Calculations on TaNiGe (space group #62) with DFT (r2SCAN) yield a density of 12.37 g/cc, a signed distance to the hull of all other phases (positive above) of -85 meV per atom, a cohesive energy per atom of 5.95 eV/atom and a N(E_F) of 0.45 per eV per atom.